Simulation summary

According to optB88-vdW, HfNbTe in P4/nmm has a conventional cell volume of 140.6 Å³ and a number of formula units Z of 2.
At the r²SCAN+rVV10 level, KAlTe2 in I-42d shows a volume of the unit cell of 564.4 Å³ and a number of atoms in the cell of 16.
According to MACE-MPA-0 (machine-learned potential), Mg2CdZn2S5 in Imm2 has a conventional cell volume of 450.5 Å³, a number of atoms in the cell of 20 and a volume per atom of 22.53 Å³.
At the MACE-MPA-0 (machine-learned potential) level, vacancy-ordered double perovskite rubidium hexachlorostannate(IV) shows a conventional cell volume (Z = 4) of 1134 Å³ and a volume per atom of 31.50 Å³.
According to MACE-MPA-0 (machine-learned potential), Sr2SBr2 in Ibam has a unit cell volume (20 atoms) of 736.4 Å³.
At the r²SCAN+D4 level, CsClF2 in R-3m shows a volume of the conventional unit cell (hexagonal axes, 12 atoms) of 347.5 Å³.
According to r²SCAN+rVV10, PbMgSn2Br8 in P2/m has a cell volume V of 391.1 Å³ and a number of formula units Z of 1.
At the DFT (r2SCAN) level, KSnN in P6_3mc shows a volume of the conventional unit cell of 123.5 Å³ and a number of atoms in the cell of 6.
According to DFT (r2SCAN), BaMg9Ge2 in P6/mmm has a cell volume of 303.1 Å³ and a number of atoms in the cell of 12.
At the DFT (PBEsol) level, CoFe in Pm-3m shows a cell volume (2 atoms) of 21.90 Å³.
According to r²SCAN+rVV10, Rb3Na(O2)4 in I-42m has a unit cell volume of 433.7 Å³ and a number of atoms in the cell of 24.
According to r²SCAN+rVV10, Y2InN3 in P4/mmm has a unit cell volume (Z = 2) of 167.5 Å³.
At the AM05 level, LaAlH6 in Fm-3m shows a unit cell volume (32 atoms) of 516.8 Å³.
At the DFT (PBEsol) level, K5InO4 in P2/m shows a conventional cell volume (10 atoms) of 229.4 Å³.
At the DFT (PBEsol) level, Nb2VSi6 in C222 shows a cell volume (Z = 2) of 248.3 Å³.
According to DFT (PBEsol), bcc elemental iron has a unit-cell volume (2 atoms) of 21.61 Å³.
At the SCAN+rVV10 level, TaIrCu4 in F-43m shows a unit cell volume (24 atoms) of 292.8 Å³.
According to r²SCAN+rVV10, niobium monoarsenide in P-6m2 has a unit cell volume of 34.90 Å³ and a number of atoms in the cell of 2.
At the DFT (PBE) level, AgVO2(IO3)2 in Pccn shows a cell volume (192 atoms) of 2907 Å³.
According to r²SCAN+rVV10, hafnium silicon telluride in P4/nmm has a unit cell volume of 132.9 Å³, a number of formula units Z of 2 and a volume per atom of 22.15 Å³.
At the DFT (r2SCAN) level, ScTaPd14 in P4/mmm shows a cell volume of 243.2 Å³, a number of formula units Z of 1 and a volume per atom of 15.20 Å³.
At the DFT (r2SCAN) level, CaRuGe in P4/nmm shows a unit cell volume of 123.7 Å³ and a number of atoms in the cell of 6.
At the DFT (r2SCAN) level, spinel CuRh2S4 shows a volume of the unit cell (Z = 8) of 941.9 Å³ and a volume per atom of 16.82 Å³.
At the vdW-DF-C09 level, 2H-tungsten(IV) selenide in P6_3/mmc shows a unit cell volume of 122.0 Å³, a number of atoms in the cell of 6 and a volume per atom of 20.33 Å³.
According to DFT (r2SCAN), Hg2Mg4S3Se3 in P3m1 has a unit cell volume of 305.9 Å³ and a number of atoms in the cell of 12.
At the DFT (r2SCAN) level, UAu2Bi2 in P63/mmc shows a unit cell volume (10 atoms) of 282.8 Å³.
At the MACE-MPA-0 (machine-learned potential) level, copper zinc tin selenide in I-42m shows a volume of the unit cell (Z = 2) of 382.8 Å³ and a volume per atom of 23.92 Å³.
At the MACE-MPA-0 (machine-learned potential) level, Na4In4As3P in P1 shows a conventional cell volume of 329.7 Å³, a number of formula units Z of 1 and a volume per atom of 27.47 Å³.
At the r²SCAN+rVV10 level, ZnTi2GeS6 in P-1 shows a cell volume (Z = 2) of 391.6 Å³.
At the DFT (r2SCAN) level, AgZrTa in Cmme shows a volume of the unit cell (Z = 4) of 231.3 Å³.
According to DFT (r2SCAN), InNb6Te3Se5 in P-6 has a unit cell volume of 328.6 Å³ and a number of atoms in the cell of 15.
At the DFT (r2SCAN) level, Ti6IrBi2 in P-62m shows a unit cell volume (9 atoms) of 171.0 Å³.